DFT results

r2SCAN, for the best-conducting or the mean polarisation gives IrTa in No. 51 a lowest plasmon energy (best-conducting or mean polarization) of 14.92 eV.
r2SCAN, for the best-conducting or the mean polarisation gives PtZn4Tl6S4 in P3m1 (remark: above a zero of ε1 at 3.44 eV that is too damped to count) a lowest plasmon energy (best-conducting or mean polarization) of 11.84 eV.
r2SCAN+rVV10, for the best-conducting or the mean polarisation predicts that Sn₆NiLu₂ in No. 65 has a lowest plasmon energy (best-conducting or mean polarization) of 14.46 eV.
r2SCAN, for the best-conducting or the mean polarisation gives OsB2 in P63/mmc (wavelength: 208, thickness: 10) (remark: above a zero of ε1 at 1.12 eV that is too damped to count) a lowest plasmon energy (best-conducting or mean polarization) of 7.62 eV.
r2SCAN, for the best-conducting or the mean polarisation gives In₃₇ZnCdRh₅ in No. 75 (wavelength: 633, thickness: 10) a lowest plasmon energy (best-conducting or mean polarization) of 12.58 eV.
r2SCAN, for the best-conducting or the mean polarisation predicts that NiYSi₃ in No. 65 (wavelength: 200, thickness: 10) (remark: above a zero of ε1 at 1.17 eV that is too damped to count) has a lowest plasmon energy (best-conducting or mean polarization) of 17.36 eV.
PBEsol, for the best-conducting or the mean polarisation predicts that Cr₃C₂ in No. 63 (wavelength: 633, thickness: 10) has a lowest plasmon energy (best-conducting or mean polarization) of 12.11 eV.
r2SCAN+rVV10, for the best-conducting or the mean polarisation predicts that LiAcSb2Se in I4/mmm (remark: above a zero of ε1 at 3.00 eV that is too damped to count) has a lowest plasmon energy (best-conducting or mean polarization) of 13.39 eV.